Calculated properties

Task: estimate the r2SCAN+rVV10 result for orthorhombic acetic acid (C2H4O2).
Answer: max. phonon frequency 3170 cm-1, frequency of the highest longitudinal optical (LO) mode at the Γ point 3170 cm-1, centroid of the phonon DOS 1153 cm-1, Debye characteristic temperature from the first moment of the phonon spectrum 2212 K, maximum phonon gap 1040 cm-1 and ZPE 214.4 meV per atom

Q: What does HSE give for F-43m ZnS(110) on P-4m2 Si3Ge(112) [diamond structure (110)] (remark: not checked against measurements)?
A: The valence band offset of ZnS with respect to Si3Ge is -1.91 eV and the conduction band offset of ZnS with respect to Si3Ge is 0.66 eV.

Task: estimate the r²SCAN result for InAlN2 [I-42d, No. 122] (remark: signs depend on the cell's orientation).
Answer: electro-optic coefficient r41 0.76 pm/V and electro-optic coefficient r63 0.65 pm/V

Q: What does r2SCAN with HSE06 band edges give for a silicon substitutional on antimony (SiSb) in BaSb2O6 [P-31m, No. 162] (remark: further charges may be stable)?
A: The PL FWHM (300 K, electron capture, initial charge 0) is 0.86 eV.